formula; space group; theory; unit cell volume (16 atoms) [Å³]
monoclinic TcOF2; Cc; r2SCAN; 206.2